DFT results

With DFT-PBEsol, we obtain for BeO (space group P42/mnm) a constant-volume pressure rise per kelvin at room temperature from DFT-PBEsol of 2.73 MPa/K and an absolute value of the mean linear thermal expansion coefficient at room temperature (PBEsol) of 4.7 ppm/°C. Calculations on Th3NbInSn4 (space group Cmcm) with DFT-PBEsol yield a constant-volume pressure rise per kelvin at room temperature from DFT-PBEsol of 2.57 MPa/K. With DFT-PBEsol, we obtain for GaGe3Si6 (space group I-4m2) a constant-volume pressure rise per kelvin at room temperature from DFT-PBEsol of 0.74 MPa/K. Calculations on NbOsSn (space group F-43m) with DFT-PBEsol yield a constant-volume pressure rise per kelvin at room temperature from DFT-PBEsol of 3.76 MPa/K and an absolute value of the mean linear thermal expansion coefficient at room temperature (PBEsol) of 6.9 ppm/°C. With DFT-PBEsol, we obtain for HfMoSb4 (space group Cm) a constant-volume pressure rise per kelvin at room temperature from DFT-PBEsol of 2.60 MPa/K and an absolute value of the mean linear thermal expansion coefficient at room temperature (PBEsol) of 8.8 ppm/°C. With DFT-PBEsol, we obtain for zinc-blende beryllium selenide a constant-volume pressure rise per kelvin at room temperature from DFT-PBEsol of 1.67 MPa/K and a magnitude of the PBEsol isochoric thermal pressure coefficient γV at room temperature of 1.67 MPa/K. Calculations on HfTi2N (space group Cmmm) with DFT-PBEsol yield a constant-volume pressure rise per kelvin at room temperature from DFT-PBEsol of 2.72 MPa/K and an absolute value of the mean linear thermal expansion coefficient at room temperature (PBEsol) of 5.9 ppm/°C. With DFT-PBEsol, we obtain for Ba2B7O8N3 (space group C2) a constant-volume pressure rise per kelvin at room temperature from DFT-PBEsol of 1.18 MPa/K. With DFT-PBEsol, we obtain for SrPmAlO4 (space group I4mm) a constant-volume pressure rise per kelvin at room temperature from DFT-PBEsol of 5.61 MPa/K. With DFT-PBEsol, we obtain for L12 ScAl3 (space group Pm-3m) a constant-volume pressure rise per kelvin at room temperature from DFT-PBEsol of 3.47 MPa/K. Calculations on YbAgAs (space group P-62m) with DFT-PBEsol yield a constant-volume pressure rise per kelvin at room temperature from DFT-PBEsol of 3.96 MPa/K. Calculations on Zr2CN (space group P4/mmm) with DFT-PBEsol yield a constant-volume pressure rise per kelvin at room temperature from DFT-PBEsol of 4.48 MPa/K. With DFT-PBEsol, we obtain for LaIr2Ge2 (space group P4/nmm) a constant-volume pressure rise per kelvin at room temperature from DFT-PBEsol of 3.96 MPa/K and a magnitude of the PBEsol isochoric thermal pressure coefficient γV at room temperature of 3.96 MPa/K.